LDA gives orthorhombic Co1 Nb1 Ta2 W6 (Amm2) (remark: another spin order may be lower) a total magnetic moment per formula unit of 1.66 μB.
r2SCAN predicts that monoclinic Ag1 Co3 Nb1 Ni1 (Cc) (remark: another spin order may be lower) has a total magnetic moment per formula unit of 4.37 μB.
r2SCAN predicts that orthorhombic Bi2 S2 Te1 (Pnma) has a total magnetic moment per formula unit of 0.00 μB.
r2SCAN predicts that rhombohedral Cr4 S7 Te1 Zn1 (R3m) has a total magnetic moment per formula unit of 10.02 μB.
r2SCAN predicts that tetragonal Fe1 Ga5 U1 (P4/mmm) has a total magnetic moment per formula unit of 0.00 μB.
r2SCAN gives cubic La1 Ni4 Sc1 (F-43m) a total magnetic moment per formula unit of 0.00 μB.
r2SCAN gives NbZn2Al (P3m1) a total magnetic moment per formula unit of 0.00 μB.
r2SCAN predicts that trigonal Ga3 Ni1 (P-3m1) has a total magnetic moment per formula unit of 0.00 μB.
r2SCAN+D4 predicts that tetragonal Eu1 Se2 (I4/mcm) has a total magnetic moment per formula unit of 7.00 μB.
r2SCAN+rVV10 gives monoclinic F3 Hg3 O2 Tl1 (C2/c) a total magnetic moment per formula unit of 0.00 μB.
r2SCAN+rVV10 predicts that KHSO4 (P1) has a total magnetic moment per formula unit of 0.00 μB.
r2SCAN predicts that hexagonal Cr1 Cu1 S2 (P6<sub>3</sub>/mmc) (remark: another spin order may be lower) has a total magnetic moment per formula unit of 3.0 μB.
r2SCAN predicts that CaMgGeO<sub>4</sub> olivine has a total magnetic moment per formula unit of 0.00 μB.
PBE gives D022 NbGa<sub>3</sub> a total magnetic moment per formula unit of 0.00 μB.
r2SCAN+rVV10 gives rhombohedral Al1 As1 O3 (R-3) a total magnetic moment per formula unit of 0.00 μB.
r2SCAN predicts that tetragonal Ca1 La1 N4 Nb1 Zn1 (I-4) has a total magnetic moment per formula unit of 0.00 μB.
PBEsol predicts that hexagonal Ag1 Gd1 Ge1 (P-62m) (remark: other calculations of this phase find no net moment) has a total magnetic moment per formula unit of 7.04 μB.
SCAN predicts that rhombohedral Fe1 Mn1 O6 Sb2 (R3) (remark: not the ground state) has a total magnetic moment per formula unit of 7.90 μB.
r2SCAN+U gives Fe<sub>2</sub>O(BO<sub>3</sub>) warwickite (P2<sub>1</sub>/c) a total magnetic moment per formula unit of 0.00 μB.
r2SCAN predicts that hexagonal C2 Mo1 W1 (P-6m2) has a total magnetic moment per formula unit of 0.00 μB.
r2SCAN+rVV10 predicts that tetragonal Sb2 Te3 Y3 (I4/mmm) has a total magnetic moment per formula unit of 0.00 μB.